Calculated properties

Q: What does r²SCAN+rVV10 with HSE06 band edges give for Fm-3m Ir(110) on Pnma LaAsTe(001) (remark: this method failed a lab check: a barrier's change between two metals on one substrate)?
A: The electron barrier is -0.14 eV and the hole barrier is 0.59 eV.

Q: What does r²SCAN+rVV10 with HSE06 band edges give for Fd-3m Ti2C(111) on Fm-3m CaF2(111) (remark: this method failed a lab check: a barrier's change between two metals on one substrate)?
A: The electron barrier is 1.99 eV and the hole barrier is 7.50 eV.

Task: estimate the r²SCAN+rVV10 with HSE06 band edges result for CdF2(110) with an IrO2(100) overlayer (remark: this method failed a lab check: a barrier's change between two metals on one substrate).
Answer: electron barrier 0.311 eV and hole barrier 4.91 eV

Q: What does r²SCAN with HSE06 band edges give for TiFe on a Si(110) substrate (remark: this method failed its lab check)?
A: The electron barrier is 0.38 eV and the hole barrier is 0.74 eV.

Task: estimate the r²SCAN+rVV10 with HSE06 band edges result for Pm-3m NbIr3(111) on P-3m1 CaMg2Bi2(0001) (remark: this method failed a lab check: a barrier's change between two metals on one substrate).
Answer: electron barrier 0.21 eV

Q: What does r²SCAN+rVV10 with HSE06 band edges give for monolayer SnSe2 on Cd(10-10) (remark: this method failed a lab check: a barrier's change between two contacts, against spectra)?
A: The electron barrier is 0.022 eV and the hole barrier is 1.413 eV.

Q: What does r²SCAN with HSE06 band edges give for Hf2Ga on 6H-SiC(000-1) (remark: this method failed its lab check)?
A: The electron barrier is 0.14 eV and the hole barrier is 2.77 eV.

Q: What does r²SCAN+rVV10 with HSE06 band edges give for Mg2Ge(111) with an Ag(111) overlayer (remark: this method failed a lab check: a barrier's change between two metals on one substrate)?
A: The electron barrier is 0.138 eV and the hole barrier is 0.283 eV.

Q: What does r²SCAN with HSE06 band edges give for TiPt3 on a CdSe(0001) substrate (remark: this method failed its lab check)?
A: The electron barrier is -0.33 eV and the hole barrier is 1.74 eV.

Task: estimate the r²SCAN+rVV10 with HSE06 band edges result for InSe(0001) [P-6m2] with a ScGe(001) overlayer (remark: this method failed a lab check: a barrier's change between two metals on one substrate).
Answer: electron barrier -0.23 eV and hole barrier 1.33 eV

Q: What does r²SCAN+rVV10 with HSE06 band edges give for Pm-3m NbIr3(100) on Pnma Ca2Si(001) (remark: this method failed a lab check: a barrier's change between two metals on one substrate)?
A: The electron barrier is 0.70 eV and the hole barrier is -0.03 eV.

Task: estimate the r²SCAN with HSE06 band edges result for Nb2AlC on a 4H-SiC(000-1) substrate (remark: this method failed its lab check).
Answer: electron barrier 0.67 eV and hole barrier 2.47 eV

Task: estimate the r²SCAN with HSE06 band edges result for Ta3Au on a N-terminated diamond(111) substrate (remark: this method failed its lab check).
Answer: electron barrier 0.51 eV and hole barrier 4.79 eV

Task: estimate the r²SCAN+rVV10 with HSE06 band edges result for HfS2(0001) with an YPt2(111) overlayer (remark: this method failed a lab check: a barrier's change between two metals on one substrate).
Answer: electron barrier 0.25 eV and hole barrier 1.59 eV

Q: What does r²SCAN+rVV10 with HSE06 band edges give for CaIn2P2(0001) with a Ti3O(0001) overlayer (remark: this method failed a lab check: a barrier's change between two metals on one substrate)?
A: The electron barrier is 0.893 eV and the hole barrier is 0.249 eV.

Q: What does r²SCAN+rVV10 with HSE06 band edges give for Im-3m Li(110) on Pm-3m Ca3SnO(110) (remark: this method failed a lab check: a barrier's change between two metals on one substrate)?
A: The electron barrier is 0.281 eV and the hole barrier is -0.0404 eV.